With r2SCAN+rVV10, we obtain for Co₂FeAl(110) on a Nb₃Se₄(10-10) substrate a W_sep of 1.79 J/m², a shortest distance across the interface of 2.36 Å and a work function of Co₂FeAl minus that of Nb₃Se₄ of 1.17 eV.

Calculations on Pd₃Sn(100) on an AlSb(100) substrate with r2SCAN+rVV10 (remark: this method failed a lab check: work of separation) yield a W_sep of 3.09 J/m².

With r2SCAN+rVV10, we obtain for Au(111) on quartz-structured SiO₂(0001) (remark: this method failed a lab check: a work of adhesion's change between two substrates) a W_sep of 0.35 J/m², a work of adhesion (capped at twice the metal surface energy) of 0.35 J/m² and an angle of contact of 136 deg. In the lab, Au on SiO2 shows a work of adhesion of 0.227 J/m² (1353 K, liquid metal, in high vacuum, sessile drop).

With r2SCAN+rVV10, we obtain for RbNdO₂(0001) on a KLaO₂(0001) substrate, fit 3 a W_sep of 1.43 J/m², a shortest distance across the interface of 2.89 Å and an interfacial dipole shift of -0.0645 eV.

With r2SCAN+rVV10, we obtain for Sb(0001) on YVO₄(100) (remark: this method failed a lab check: a work of adhesion's change between two substrates) a W_sep of 0.32 J/m² and a work of adhesion (capped at twice the metal surface energy) of 0.32 J/m².

Calculations on Be₂C(111) on a GaAs(111)A substrate, fit 2 with r2SCAN+rVV10 yield a W_sep of 0.614 J/m², a shortest distance across the interface of 2.48 Å and an interfacial dipole shift of -0.861 eV.

Calculations on C2/m Ni3Sn4(001) on C2/m TiO(20-1) with r2SCAN+rVV10 yield a W_sep of 2.51 J/m², a shortest distance across the interface of 1.99 Å and a work function of Ni₃Sn₄ minus that of TiO of 1.58 eV.

With r2SCAN+rVV10, we obtain for ScGe₂(001) on a Pd₁₃Te₃(110) substrate a W_sep of 3.10 J/m², a shortest distance across the interface of 2.38 Å and a work function of ScGe₂ minus that of Pd₁₃Te₃ of -0.803 eV.

Calculations on MgAl₂C₂(10-11) on a hexagonal CdS(10-10) substrate with r2SCAN+rVV10 yield a W_sep of 0.746 J/m², a shortest distance across the interface of 2.34 Å and an interfacial dipole shift of -1.15 eV.

With r2SCAN+rVV10, we obtain for Rh(001) on corundum-structured Al₂O₃(11−20) (remark: this method failed a lab check: a work of adhesion's change between two substrates) a W_sep of 1.67 J/m², a work of adhesion (capped at twice the metal surface energy) of 1.67 J/m² and an angle of contact of 117 deg.

Calculations on Sn(100) on CaTiO₃(001) with r2SCAN+rVV10 (remark: this method failed a lab check: a work of adhesion's change between two substrates) yield a W_sep of 0.62 J/m², a work of adhesion (capped at twice the metal surface energy) of 0.62 J/m² and an angle of contact of 88 deg.

Calculations on Fm-3m YN(100) on F-43m BeS(100) with r2SCAN+rVV10 yield a W_sep of 1.97 J/m², a shortest distance across the interface of 1.63 Å and an interfacial dipole shift of -2.06 eV.

With r2SCAN+rVV10, we obtain for PtIn₂(111) on an YSF(0001) substrate (remark: this method failed a lab check: work of separation) a W_sep of 0.41 J/m².

Calculations on Cr₂AlC(0001) on a hexagonal BN(0001) substrate with r2SCAN+rVV10 (remark: this method failed a lab check: work of separation) yield a W_sep of 0.97 J/m².

With r2SCAN+rVV10, we obtain for cubic ZnS(110) on a Bi₂Te₃(0001) substrate a W_sep of 0.26 J/m², a shortest distance across the interface of 3.21 Å and an interfacial dipole shift of 0.35 eV.

Calculations on BiNbO₄(110) on a monoclinic BiVO₄(11-1) substrate, fit 2 with r2SCAN+rVV10 yield a W_sep of 0.714 J/m², a shortest distance across the interface of 2.17 Å and an interfacial dipole shift of 0.431 eV.

Calculations on NiSi(011) on a TiGe₂(111) substrate with r2SCAN+rVV10 yield a W_sep of 2.40 J/m², a shortest distance across the interface of 2.27 Å and a work function of NiSi minus that of TiGe₂ of 0.35 eV.

With r2SCAN+rVV10, we obtain for Na(110) on LaB₆(111) a W_sep of 0.84 J/m², a work of adhesion (capped at twice the metal surface energy) of 0.53 J/m², an angle of contact of 0 deg and an interfacial separation of 2.33 Å.

With r2SCAN+rVV10, we obtain for R-3c Ni3C(10-14) on F-43m ZnS(110) (remark: this method failed a lab check: work of separation) a W_sep of 1.94 J/m².

With r2SCAN+rVV10, we obtain for Ge(111) on a Li₂ZrF₆(10-10) substrate a W_sep of 0.235 J/m², a shortest distance across the interface of 2.85 Å and an interfacial dipole shift of 0.647 eV.

With r2SCAN+rVV10, we obtain for F-43m ZnTe(110) on Pm-3m CsPbCl3(100) a W_sep of 0.315 J/m², a shortest distance across the interface of 2.33 Å and an interfacial dipole shift of 0.974 eV.

Calculations on W₅Si₃(110) on a BaF₂(110) substrate with r2SCAN+rVV10 (remark: this method failed a lab check: work of separation) yield a W_sep of 0.846 J/m².

Calculations on Sn(100) on zinc blende-structured SiC(110) with r2SCAN+rVV10 (remark: this method failed its lab check) yield a W_sep of 1.71 J/m² and an angle of contact of 0 deg.

With r2SCAN+rVV10, we obtain for Fm-3m YH2(110) on Pnnm FeAs2(010) (remark: this method failed a lab check: work of separation) a W_sep of 1.83 J/m².

Calculations on Ag₃AsS₃(11-20) on a GeS₂(001) substrate with r2SCAN+rVV10 yield a W_sep of 0.33 J/m², a shortest distance across the interface of 2.60 Å and an interfacial dipole shift of 0.70 eV.

With r2SCAN+rVV10, we obtain for Na(110) on a Tc(0001) substrate, fit 3 a W_sep of 1.44 J/m², a shortest distance across the interface of 2.91 Å and a work function of Na minus that of Tc of -1.82 eV.

Calculations on fcc Co(111) on a K₂S(111) substrate with r2SCAN+rVV10 (remark: this method failed a lab check: work of separation) yield a W_sep of 0.41 J/m².

With r2SCAN+rVV10, we obtain for tetragonal MoO₂(100) on an AlInN₂(010) [wurtzite (10-10)] substrate (remark: this method failed a lab check: work of separation) a W_sep of 0.98 J/m².

With r2SCAN+rVV10, we obtain for Ba₃MgNb₂O₉(11-20) on a Ba₃As₁₄(010) substrate a W_sep of 0.90 J/m², a shortest distance across the interface of 2.46 Å and an interfacial dipole shift of -0.51 eV.

Calculations on AlB2-type YSi₂(10-10) on a Co₂AlSi₂(01-11) substrate with r2SCAN+rVV10 yield a W_sep of 2.32 J/m², a shortest distance across the interface of 2.19 Å and a work function of YSi₂ minus that of Co₂AlSi₂ of -0.103 eV.

Calculations on ScPdSb(100) on a Ge(100) substrate with r2SCAN+rVV10 yield a W_sep of 1.60 J/m², a shortest distance across the interface of 2.48 Å and an interfacial dipole shift of -0.561 eV.

Calculations on TiW(100) [bcc (100)] on a PtS(101) substrate with r2SCAN+rVV10 (remark: this method failed a lab check: work of separation) yield a W_sep of 4.28 J/m².